When SrCdGe (space group No. 187) is calculated with DFT-PBEsol, the theoretical density is 5.599 g cm⁻³, the average nearest-neighbour interatomic distance is 2.895 angstrom, the unit-cell parameter a is 4.515 angstrom, the unit-cell edge length c is 4.580 angstrom and the mean Cd-site bond distance (CN = 3) is 2.607 angstrom.
When Mg₂P₂Se₆ (space group No. 148) (no spin) is calculated with r2SCAN+rVV10, the theoretical density is 4.07 g cm⁻³ and the cohesive energy E_c is 3.42 eV/atom.
We ran DFT-r2SCAN on Rb₃Ag₃F₁₃ (space group No. 1) and found that its theoretical density is 4.05 g cm⁻³, its E_hull (compound itself excluded from the hull) is 45 meV per atom and its cohesive energy E_c is 2.96 eV/atom.
When Eu₆O₅Br₄ (space group No. 115) is calculated with DFT-PBE, the theoretical density is 6.03 g cm⁻³, the E_hull (compound itself excluded from the hull) is 137 meV per atom, the cohesive energy E_c is 4.68 eV/atom and the density of states at the Fermi energy is 1.79 per eV per atom.
We ran DFT-r2SCAN on Hf₆Cu₃Al₄ (space group No. 12) and found that its theoretical density is 10.18 g cm⁻³, its cohesive energy E_c is 5.31 eV/atom and its density of states at the Fermi energy is 0.53 per eV per atom.
When ScPd₃H (space group No. 221) is calculated with DFT-r2SCAN, the theoretical density is 9.32 g cm⁻³, the E_hull (compound itself excluded from the hull) is 22 meV per atom, the cohesive energy E_c is 4.44 eV/atom and the density of states at the Fermi energy is 0.09 per eV per atom.
We ran r2SCAN+rVV10 on H₄POCl (space group No. 8) and found that its theoretical density is 1.53 g cm⁻³, its E_hull (compound itself excluded from the hull) is 134 meV per atom and its cohesive energy E_c is 3.03 eV/atom.
Measurements on AgP3 (phase not stated) find a density of 3.881 g/cm³. When AgP3 (space group I-42d) is calculated with DFT-r2SCAN, the theoretical density is 4.28 g cm⁻³, the E_hull (compound itself excluded from the hull) is 139 meV per atom and the cohesive energy E_c is 3.17 eV/atom.
In experiments on PbO (P4/nmm), the density is 9.36 g/cm³ (litharge) and the cohesive energy is 3.4214 eV per atom (red, 0 K). When alpha-PbO (space group P4/nmm) is calculated with r2SCAN+rVV10, the theoretical density is 9.34 g cm⁻³ and the cohesive energy E_c is 4.25 eV/atom.
When ZrSiO (space group No. 129) is calculated with DFT-PBEsol, the theoretical density is 5.754 g cm⁻³, the average nearest-neighbour interatomic distance is 2.231 angstrom, the unit-cell parameter a is 3.280 angstrom, the unit-cell edge length c is 7.258 angstrom and the mean O-site bond distance (CN = 5) is 2.348 angstrom.
When SbF₅ (space group No. 4) is calculated with r2SCAN+U, the theoretical density is 3.66 g cm⁻³.
When PtIn2 (Fm-3m) is measured, the density is 10.94 g/cm³ (damiaoite) and a = 6.36 Å (CaF2 type). We ran DFT-PBEsol on PtIn₂ (space group No. 225) and found that its theoretical density is 10.91 g cm⁻³, its average nearest-neighbour interatomic distance is 2.759 angstrom, its unit-cell parameter a is 6.371 angstrom and its mean Pt-site bond distance (CN = 8) is 2.759 angstrom.
As measured, Ag2SrGeS4 (tetragonal, I-42m) has a density of 4.688 g/cm³ (calculated from X-ray cell). When Ag₂SrGeS₄ (space group No. 31) is calculated with DFT-r2SCAN, the theoretical density is 4.34 g cm⁻³ and the cohesive energy E_c is 3.75 eV/atom.
When KFeF₃ (space group No. 166) is calculated with DFT-r2SCAN, the theoretical density is 3.65 g cm⁻³, the E_hull (compound itself excluded from the hull) is 12 meV per atom and the cohesive energy E_c is 4.31 eV/atom.
When LiScO₂ (space group No. 141) is calculated with DFT-PBE, the theoretical density is 3.36 g cm⁻³, the E_hull (compound itself excluded from the hull) is -88 meV per atom and the cohesive energy E_c is 5.99 eV/atom.
We ran DFT-r2SCAN on Sr₅Ge₃ (space group No. 140) and found that its theoretical density is 4.14 g cm⁻³, its cohesive energy E_c is 3.24 eV/atom and its density of states at the Fermi energy is 0.249 per eV per atom.
We ran r2SCAN+U+rVV10 on Co₂FeO₃F (space group No. 12) and found that its theoretical density is 5.23 g cm⁻³.
Measurements on Hf3AlC2 (P63/mmc) find a density of 10.65 g/cm³ (theoretical density from lattice parameters). When Hf₃AlC₂ MAX phase is calculated with DFT-r2SCAN, the theoretical density is 10.65 g cm⁻³, the E_hull (compound itself excluded from the hull) is -1 meV per atom, the cohesive energy E_c is 7.22 eV/atom and the density of states at the Fermi energy is 0.22 per eV per atom.
When V₂O(PO₄)₂F₂ (space group No. 107) is calculated with r2SCAN+U, the theoretical density is 2.69 g cm⁻³ and the E_hull (compound itself excluded from the hull) is 25 meV per atom.
When NbCuAl (space group No. 38) is calculated with DFT-r2SCAN, the theoretical density is 6.98 g cm⁻³, the E_hull (compound itself excluded from the hull) is 35 meV per atom, the cohesive energy E_c is 4.97 eV/atom and the density of states at the Fermi energy is 0.46 per eV per atom.
When NiTi(BO₃)₂ (space group No. 148) is calculated with r2SCAN+U, the theoretical density is 4.15 g cm⁻³ and the E_hull (compound itself excluded from the hull) is -8 meV per atom.
When YRh₂B₆ (space group No. 71) is calculated with DFT-r2SCAN, the theoretical density is 6.62 g cm⁻³, the E_hull (compound itself excluded from the hull) is 139 meV per atom, the cohesive energy E_c is 6.22 eV/atom and the density of states at the Fermi energy is 0.21 per eV per atom.
When Cs₄CrSiP₄ (space group No. 12) is calculated with r2SCAN+rVV10, the theoretical density is 3.78 g cm⁻³ and the cohesive energy E_c is 3.16 eV/atom.
When LiGa₄VO₈ (space group No. 12) is calculated with r2SCAN+U, the theoretical density is 5.54 g cm⁻³ and the E_hull (compound itself excluded from the hull) is 16 meV per atom.